DFT results

Compound, Symmetry, Case, Method, Grain-interior phonon thermal conductivity parallel to a at 100 nm grain size [W/m·K], b-axis lattice thermal conductivity of a single 100 nm grain [W/m·K], Intragrain lattice thermal conductivity along c for a grain size of 100 nm [W/m·K]
CrMn2O4, "C2/c, monoclinic", at 300 K, r2SCAN+U, 9.3, 9.6, 9.8
Pt3Ba2O8, "R-3m, rhombohedral", at 300 K, DFT (r2SCAN), 8.5, 8.5, 4.4
NaEr(SO4)2, P21/m, at 300 K, DFT (r2SCAN), 1.8, 1.9, 0.76
WDyB4, "Pbam, orthorhombic", at 300 K, DFT (r2SCAN), 14, 11, 14
CuBSeS, "Cc, monoclinic", at 600 K, DFT (r2SCAN), 2.3, 2.1, 2.5
α-BaZn2As2, Pnma, at 300 K, DFT (r2SCAN), 1.2, 2.2, 1.3
palladium metaarsenate (PdAs2O6), "P-31m, trigonal", at 300 K, DFT (r2SCAN), 14, 14, 7.0
VNb6Tl2Cl18, "R-3, rhombohedral", at 300 K, r2SCAN+U, 0.34, 0.34, 0.38